DFT results

crystal  symmetry  method  phonon entropy S<sub>ph</sub>(50 K) [J/(mol K)]  phonon entropy S<sub>ph</sub>(100 K) [J/(mol K)]  phonon entropy S<sub>ph</sub>(200 K) [J/(mol K)]  phonon entropy S<sub>ph</sub>(298 K) [J/(mol K)]  phonon entropy S<sub>ph</sub>(600 K) [J/(mol K)]  phonon entropy S<sub>ph</sub>(1000 K) [J/(mol K)]
Ag<sub>3</sub>K<sub>3</sub>As<sub>2</sub>  R-3m  r²SCAN+rVV10  61.6  152.0  273.6  350.4  487.2  588.8
BaSe<sub>3</sub>  P-42<sub>1</sub>m  r²SCAN+rVV10  29.6  74.4  134.0  172.0  240.4  291.2
Ba2InSbO6  Fm-3m  r2SCAN meta-GGA  19  71  169  246  402  525
CuSeO<sub>4</sub>  P-1  r2SCAN meta-GGA  13.8  37.8  85.2  124.2  210.6  282.6
CuCsS<sub>4</sub>  P2<sub>1</sub>2<sub>1</sub>2<sub>1</sub>  r²SCAN+rVV10  34.2  81.6  155.4  207.6  306.6  382.2
Ta3P6TeO24  R3  r2SCAN meta-GGA  61  180  415  612  1068  1462
MgAlO(PO4)  P21/c  r2SCAN meta-GGA  4.8  22.4  68.0  112.0  216.8  308.8
AgCsF<sub>3</sub>  I4/mcm  r2SCAN meta-GGA  24.5  66.5  132.0  176.5  260.0  323.0